First-principles data

Formula & Symmetry & Functional & Cell volume [Å³] & Number of atoms in the cell & Volume per atom [Å³] \\
\hline
ordered Hf$_{0.25}$Zr$_{0.75}$NiGe & Pm, no. 6 & PBEsol & 181.8 & 12 & 15.15 \\